DFT results

With DFT-PBEsol, we obtain for zinc-blende AlP [F-43m, #216] (-1% biaxial strain in the (001) plane) (remark: without LO-TO splitting) a top optical phonon of 441 cm-1. Experimentally, unstrained AlP (zincblende, F-43m) has a zone-centre TO phonon of 54.62 meV, or 440.5 cm⁻¹ (300 K).

With DFT-PBEsol, we obtain for PtRh [P-3m1, #164] (remark: without LO-TO splitting) a top optical phonon of 233 cm-1.